Calculated properties

With r2SCAN, harmonic, we obtain for Mg2Rb2S3 (C2/m) a r2SCAN ratio of the top to the bottom of the first phonon gap (1 if gapless) of 1.1, a zero-point energy (r2SCAN) of 33.9 meV atom⁻¹ and a r2SCAN phonon entropy S_ph(298 K) of 245.0 J/(mol K). Calculations on Ir4SrTh (F-43m) with r2SCAN, harmonic yield a r2SCAN ratio of the top to the bottom of the first phonon gap (1 if gapless) of 1.13, a zero-point energy (r2SCAN) of 20.9 meV atom⁻¹ and a r2SCAN phonon entropy S_ph(298 K) of 255.0 J/(mol K). Calculations on Ti3SiN2 (P63/mmc) with r2SCAN, harmonic yield a r2SCAN ratio of the top to the bottom of the first phonon gap (1 if gapless) of 1.03, a zero-point energy (r2SCAN) of 67.2 meV atom⁻¹ and a r2SCAN phonon entropy S_ph(298 K) of 102.6 J/(mol K). Calculations on CO2 (P42/mnm) with r2SCAN+rVV10, harmonic (remark: relaxed again to a volume 8% smaller than its try's) yield a r2SCAN ratio of the top to the bottom of the first phonon gap (1 if gapless) of 3.46, a zero-point energy (r2SCAN) of 115.5 meV atom⁻¹ and a r2SCAN phonon entropy S_ph(298 K) of 75.9 J/(mol K). Calculations on CoMoSi (Pnma) with r2SCAN, harmonic yield a r2SCAN ratio of the top to the bottom of the first phonon gap (1 if gapless) of 1.44, a zero-point energy (r2SCAN) of 49.4 meV atom⁻¹ and a r2SCAN phonon entropy S_ph(298 K) of 69.6 J/(mol K). Calculations on Be8FePd7 (Pm-3m) with r2SCAN, harmonic yield a r2SCAN ratio of the top to the bottom of the first phonon gap (1 if gapless) of 1.49, a zero-point energy (r2SCAN) of 54.1 meV atom⁻¹ and a r2SCAN phonon entropy S_ph(298 K) of 358 J/(mol K). Calculations on Ca8O32Sr23Y (P4/mmm) with r2SCAN, harmonic yield a r2SCAN ratio of the top to the bottom of the first phonon gap (1 if gapless) of 1, a zero-point energy (r2SCAN) of 43.4 meV atom⁻¹ and a r2SCAN phonon entropy S_ph(298 K) of 1677 J/(mol K). With r2SCAN, harmonic, we obtain for InGa5N6 (P-4m2) a r2SCAN ratio of the top to the bottom of the first phonon gap (1 if gapless) of 1.52, a zero-point energy (r2SCAN) of 75.2 meV atom⁻¹ and a r2SCAN phonon entropy S_ph(298 K) of 205 J/(mol K).